First-principles data

Task: estimate the r2SCAN+U result for KCo2ScF8 (No. 12).
Answer: closest Co–F contact distance 1.98 Å, closest Sc–F contact distance 2.00 Å and closest K–F contact distance 2.58 Å

Task: estimate the r2SCAN+rVV10 result for GePO3F (No. 14).
Answer: closest P–O contact distance 1.51 Å, closest P–F contact distance 1.55 Å and closest Ge–O contact distance 1.94 Å

Q: What does r2SCAN+rVV10 give for InMo3Se3 (P63/m)?
A: The closest Mo–Se contact distance is 2.62 Å and the closest In–Se contact distance is 3.36 Å.

Task: estimate the r²SCAN result for VNiGa2 (No. 123).
Answer: closest Ni–Ga contact distance 2.62 Å and closest V–Ga contact distance 2.62 Å

Q: What does r2SCAN+rVV10 give for CeYTe6 (No. 38)?
A: The smallest tellurium–tellurium separation d_min is 3.08 Å, the closest Y–Te contact distance is 3.21 Å and the closest Ce–Te contact distance is 3.22 Å.

Q: What does r²SCAN give for YNi3Si3 (No. 139)?
A: The closest Ni–Si contact distance is 2.28 Å and the closest Y–Si contact distance is 3.00 Å.

Task: estimate the r²SCAN result for Y2NiRhAl (No. 44).
Answer: closest Ni–Al contact distance 2.49 Å, closest Rh–Al contact distance 2.58 Å and closest Y–Ni contact distance 2.87 Å

Q: What does r²SCAN give for CaZrPd2 (P4/mmm)?
A: The closest Zr–Pd contact distance is 2.81 Å and the closest Ca–Pd contact distance is 3.20 Å.